{"compound": "tetragonal LaNiCuSi₂", "space_group": "P4/nmm", "method": "PET-OMat-S (machine-learned potential)", "cell volume (10 atoms) [Å³]": 166.1, "volume per atom [Å³]": 16.61}
{"compound": "monoclinic Fe(SeO₄)F", "space_group": "C2/c", "method": "DFT-r2SCAN", "conventional cell volume (Z = 4) [Å³]": 359.2}
{"compound": "MoO2", "space_group": "Fm-3m", "method": "DFT-PBEsol", "cell volume (Z = 4) [Å³]": 117.7}
{"compound": "rutile TiO₂", "space_group": "P4₂/mnm", "method": "PET-OMATPES (a learned potential that was trained on r²SCAN), at its own relaxed structure and not DFT's", "conventional cell volume [Å³]": 62.70, "number of formula units Z": 2}
{"compound": "TaNbN2Cl2", "space_group": "P21/m", "method": "r²SCAN+rVV10", "unit-cell volume [Å³]": 209.0, "number of formula units Z": 2}
{"compound": "orthorhombic BeSiSb₂", "space_group": "Aem2", "method": "SevenNet-l3i5 (machine-learned potential)", "conventional cell volume [Å³]": 789.5, "number of formula units Z": 8, "volume per atom [Å³]": 24.67}
{"compound": "SrMgAu2Si2", "space_group": "P-3m1", "method": "DFT-r2SCAN", "volume of the unit cell [Å³]": 121.8, "number of atoms in the cell": 6, "volume per atom [Å³]": 20.31}
{"compound": "Mn", "space_group": "Im-3m", "method": "optB86b-vdW", "remark": "not the ground state", "volume of the unit cell [Å³]": 21.23, "number of atoms in the cell": 2, "volume per atom [Å³]": 10.62}
{"compound": "trigonal InAl₅As₆", "space_group": "P3m1", "method": "PET-MAD-S 1.6+D3(BJ) (machine-learned potential)", "unit cell volume [Å³]": 281.5, "number of atoms in the cell": 12}
{"compound": "monoclinic Pb₆STe₅", "space_group": "C2/m", "method": "DFT-r2SCAN", "cell volume (Z = 2) [Å³]": 801.7, "volume per atom [Å³]": 33.40}
{"compound": "PbGe3O8", "space_group": "P2", "method": "DFT-r2SCAN", "cell volume (Z = 1) [Å³]": 122.9}
{"compound": "trigonal MgTiSeCl₃", "space_group": "P3m1", "method": "r²SCAN+U+rVV10", "conventional cell volume [Å³]": 136.0, "number of atoms in the cell": 6}
{"compound": "orthorhombic MnIrPtAu", "space_group": "Pmmm", "method": "DFT-PBEsol", "remark": "not the ground state", "volume of the conventional unit cell (4 atoms) [Å³]": 58.79}
{"compound": "MgBe2P2", "space_group": "P-3m1", "method": "vdW-DF2", "volume of the conventional unit cell [Å³]": 74.17, "number of atoms in the cell": 5}
{"compound": "orthorhombic BaTiO₃", "space_group": "Amm2", "method": "DFT-r2SCAN", "unit-cell volume (Z = 2) [Å³]": 131.3}
{"compound": "tetragonal Mg₂SnSiAs₄", "space_group": "I4̄", "method": "DFT-r2SCAN", "cell volume V [Å³]": 407.6, "number of formula units Z": 2}
{"compound": "orthorhombic CdPtSi", "space_group": "Pnma", "method": "PET-OMAD-S (machine-learned potential)", "cell volume (12 atoms) [Å³]": 197.6}
{"compound": "cubic Li₂WO₄", "space_group": "Fd3̄m", "method": "DFT-PBE", "unit cell volume (56 atoms) [Å³]": 625.0}
{"compound": "cubic IrPd₁₂Pt₁₂Cu₇", "space_group": "Pm3̄m", "method": "DFT-r2SCAN", "volume of the conventional unit cell [Å³]": 459.2, "number of formula units Z": 1}
{"compound": "ThCr2Si2-type LaPd₂As₂", "method": "DFT-PBE", "volume of the unit cell (10 atoms) [Å³]": 199.0}
{"compound": "orthorhombic Fe₂PtNi₅", "space_group": "Pmmm", "method": "EAM (force field)", "cell volume (8 atoms) [Å³]": 90.36}
{"compound": "DyAlO3", "space_group": "P63/mmc", "method": "DFT-r2SCAN", "conventional cell volume (Z = 2) [Å³]": 117.5, "volume per atom [Å³]": 11.75}
{"compound": "Mg2Zn4In3GaO12", "space_group": "Pm", "method": "DFT (LDA)", "unit-cell volume [Å³]": 265.3, "number of formula units Z": 1}
{"compound": "KZr2(AsO4)3", "space_group": "R-3c", "method": "DFT-r2SCAN", "cell volume (hexagonal axes, 108 atoms) [Å³]": 1770, "volume per atom [Å³]": 16.39}
{"compound": "rhombohedral Sc₂MnMoO₆", "space_group": "R3", "method": "PET-OMat-S (machine-learned potential)", "cell volume V (hexagonal axes) [Å³]": 362.4, "number of atoms in the cell": 30, "volume per atom [Å³]": 12.08}
{"compound": "tetragonal Pd₄CuAg₃", "space_group": "I4/mmm", "method": "DFT-r2SCAN", "unit-cell volume [Å³]": 245.4, "number of atoms in the cell": 16}
{"compound": "monoclinic Pb₂HgS₂Te", "space_group": "Cm", "method": "PET-MAD-S 1.6 (machine-learned potential)", "volume of the unit cell [Å³]": 365.1, "number of formula units Z": 2}
{"compound": "monoclinic Nb₃CN₂", "space_group": "Cm", "method": "DFT-r2SCAN", "unit cell volume (Z = 2) [Å³]": 132.7}
{"compound": "tetragonal CsBa₂Cr₂F₁₁", "space_group": "I4/mmm", "method": "r²SCAN+U", "volume of the conventional unit cell [Å³]": 551.4, "number of atoms in the cell": 32}
{"compound": "monoclinic InGa₂As₂Sb", "space_group": "Cm", "method": "r²SCAN+D4", "cell volume V [Å³]": 314.7, "number of formula units Z": 2}
{"compound": "hexagonal Ti₂WCu₆", "space_group": "P6/mmm", "method": "DFT-PBEsol", "unit cell volume [Å³]": 114.2, "number of formula units Z": 1}
{"compound": "rhombohedral InCl₃", "space_group": "R3̄c", "method": "PET-OMat-S (machine-learned potential)", "volume of the conventional unit cell (hexagonal axes) [Å³]": 625.8, "number of atoms in the cell": 24}